Calculated properties

MgCaSi₂P₄ [I-4] was studied in DFT (PBEsol), where its volume of the conventional unit cell equals 328.5 Å³ and its number of atoms in the cell equals 16.

Within r²SCAN+D3(BJ), silicon tetrabromide (SiBr₄) [P2₁/c] is found to have a volume of the conventional unit cell of 667.9 Å³ and a number of atoms in the cell of 20.

Cu₉P₈O₃₂ [P-1] was studied in DFT (r2SCAN), where its volume of the conventional unit cell equals 582.6 Å³ and its number of atoms in the cell equals 49.

Within hybrid DFT (HSE06), BaAuSb [P63/mmc] is found to have a volume of the conventional unit cell (Z = 2) of 187.0 Å³.

CrOF2 [P4/mmm] was studied in DFT-LDA (remark: not the ground state), where its volume of the conventional unit cell equals 49.27 Å³ and its number of formula units Z equals 1.

AuSrP [P6₃/mmc] was studied in DFT (r2SCAN), where its volume of the conventional unit cell equals 138.9 Å³ and its number of formula units Z equals 2.

Within PBEsol+U, SnOS [P4/nmm] is found to have a volume of the conventional unit cell of 93.34 Å³ and a number of formula units Z of 2.

rutile-type tungsten dioxide was studied in RPBE, where its volume of the conventional unit cell (Z = 2) equals 68.53 Å³.

WTaS₄ [P-6m2] was studied in PBE+D3(BJ), where its volume of the conventional unit cell equals 108.6 Å³ and its number of formula units Z equals 1.

Within hybrid DFT (HSE06), MgCaSr₂Cl₈ [Immm] is found to have a volume of the conventional unit cell (24 atoms) of 705.2 Å³.

Within DFT (r2SCAN), InSc₂N₃ [Pmmm] is found to have a volume of the conventional unit cell of 141.8 Å³ and a number of formula units Z of 2.

HfNb2In [P4/mmm] was studied in OFR2, where its volume of the conventional unit cell (4 atoms) equals 76.58 Å³ and its volume per atom equals 19.14 Å³.